{"formula": "ZnInAlO4", "sg": "No. 63", "case": "V_Zn, defect formation energy minimized over growth conditions", "xc": "r2SCAN with HSE06 band edges", "defect formation energy at mid-gap [eV]": 2.92}
{"formula": "PuFeAl2", "sg": "No. 63", "xc": "r2SCAN", "fraction of the positive contribution to thermal expansion canceled by modes with negative Grüneisen parameters at 300 K (r2SCAN) [%]": 0.00, "mean linear thermal expansion coefficient at 300 K within the full quasi-harmonic approximation (r2SCAN) [10⁻⁶/K]": 13.2}
{"formula": "GaAlP2", "sg": "I-42d", "case": "at 300 K", "xc": "r2SCAN", "wavenumber below which vibrational modes carry 50% of the heat current [cm-1]": 50, "wavenumber below which vibrational modes carry 90% of the heat current [cm-1]": 134}
{"formula": "La2ScAu3Al4", "sg": "No. 115", "xc": "r2SCAN", "CIE L*": 77, "CIELAB red-green coordinate a*": 2, "CIE b*": 0.00, "metric chroma C*_ab": 2}
{"formula": "Rb4MoF10", "sg": "No. 8", "xc": "r2SCAN", "electron DOS effective mass [m_e]": 22, "effective density of states at the conduction band edge at 300 K [cm⁻³]": 2.6e+21, "energy distance from the lowest conduction band to the next [eV]": 2.04, "hole effective mass [m_e]": 18, "effective hole mass for density of states calculations [m_e]": 20, "valence band effective density of states N_v at 300 K [cm⁻³]": 2.3e+21}
{"formula": "InSnSe2", "sg": "R-3m", "xc": "r2SCAN+rVV10", "avg. Bader vol. (In) [Å^3]": 21.2, "avg. Bader vol. (Sn) [Å^3]": 23.1, "avg. Bader vol. (Se) [Å^3]": 29.3}
{"formula": "Bi3TeCl7", "sg": "P3m1", "xc": "r2SCAN+rVV10", "effective mass of electrons in the (001) plane [m_e]": 0.38, "electron m* (∥ c) [m_e]": 3.0}
{"formula": "PbBrCl", "sg": "R-3m", "xc": "r2SCAN shifted to the HSE06 gap + SOC", "refractive index extrapolated to infinite wavelength": 2.17, "high-frequency dielectric constant": 4.69, "n at 589 nm": 2.28, "zero-frequency electronic birefringence Δn(0)": 0.124, "Δn at 589 nm": 0.146, "Abbe value": 13}
{"formula": "ZnBeS2", "sg": "No. 115", "xc": "HSE06", "calculated min. direct gap [eV]": 4.19, "calculated electronic band gap E_g with SOC included [eV]": 4.08}
{"formula": "Ge0.17Se0.83 glass", "xc": "a learned potential", "density [g cm⁻³]": 4.023, "number density n [atoms/nm³]": 31.099, "average coordination number Z": 2.343}
{"formula": "ordered Ga0.5Al1.5BN3", "sg": "No. 156", "xc": "WC", "remark": "doubtful", "effective mass of electrons [m_e]": 0.41}
{"formula": "BaSrAuSb", "sg": "F-43m", "xc": "HSE06", "lowest zone-center optical phonon frequency (negative if imaginary) [cm-1]": 42.92}
{"formula": "ordered Hf0.5Ti0.5Ag2", "sg": "No. 123", "xc": "r2SCAN", "mean atomic volume [Å³/atom]": 17.7}
{"formula": "HfVB3", "sg": "No. 63", "xc": "r2SCAN", "N(E_F) including spin-orbit coupling [per eV per atom]": 0.18, "E_coh (SOC) [eV atom⁻¹]": 6.77}
{"formula": "Sn4AsI2Br3", "sg": "No. 12", "xc": "mBEEF", "remark": "doubtful: it includes the strain energy of another functional's geometry", "formation energy per atom [eV atom⁻¹]": -0.52}
{"formula": "Ti4CoN2", "sg": "Cmcm", "xc": "r2SCAN", "mean atomic volume [Å³/atom]": 11.7}
{"formula": "Pu2BrCl4", "sg": "No. 166", "xc": "r2SCAN+U", "DOS(E_F) [per eV per atom]": 1.18}
{"formula": "Ti2V2Rh", "sg": "No. 139", "xc": "r2SCAN", "Ti 3d orbital occupancy per atom": 2.9, "normalized first moment of the occupied Ti 3d projected density of states about E_F [eV]": -1.88, "V 3d orbital occupancy per atom": 4.0, "normalized first moment of the occupied V 3d projected density of states about E_F [eV]": -1.45, "Rh 4d orbital occupancy per atom": 8.3, "normalized first moment of the occupied Rh 4d projected density of states about E_F [eV]": -3.42}
{"formula": "MnCuP", "sg": "Pnma", "xc": "r2SCAN", "DOS(E_F) [per eV per atom]": 0.018}
{"formula": "LiTlCa2Cl6", "sg": "No. 146", "xc": "r2SCAN+rVV10", "energy separation between the two highest valence bands [eV]": 0.78}
{"formula": "ordered Sr0.5Ca0.5CuAs", "sg": "No. 164", "xc": "r2SCAN shifted to the HSE06 gap", "calculated absorption threshold measured from the band-gap energy [eV]": 0.64, "optical absorption edge at 10 μm⁻¹ (direct transitions only) [eV]": 2.07, "α at 589 nm (direct transitions only) [per μm]": 15, "theoretical maximum power conversion efficiency of a 0.5 μm thick solar cell from direct absorption [%]": 8.7}
{"formula": "ZnIn2GeO6", "sg": "No. 146", "xc": "r2SCAN", "hole effective mass m_h* in the (001) plane [m_e]": 2.7, "m*_h,∥c [m_e]": 3.4}
{"formula": "ordered Mg0.5Cd0.5SiAs2", "sg": "No. 82", "case": "(110) face, outermost layer As, subsurface CdSi, from the bulk band edges", "xc": "HSE06", "E_vac − E_CBM [eV]": 3.68}
{"formula": "ordered Hf0.5Zr0.5O2", "sg": "No. 7", "case": "Mg_Hf-W_Hf complex, ordered arrangement of the alloy atoms", "xc": "HSE06", "E_b (energy released on pairing) for Mg_Hf[-] + W_Hf[2+] -> (Mg_Hf–W_Hf)[+] [eV]": 0.63, "E_b (energy released on pairing) for Mg_Hf[2-] + W_Hf[2+] -> (Mg_Hf–W_Hf)[0] [eV]": 0.87, "E_b (energy released on pairing) for Mg_Hf[2-] + W_Hf[+] -> (Mg_Hf–W_Hf)[-] [eV]": 0.49, "E_b (energy released on pairing) for Mg_Hf[2-] + W_Hf[0] -> (Mg_Hf–W_Hf)[2-] [eV]": 0.06, "E_b (energy released on pairing) for Mg_Hf[2-] + W_Hf[-] -> (Mg_Hf–W_Hf)[3-] [eV]": -0.14}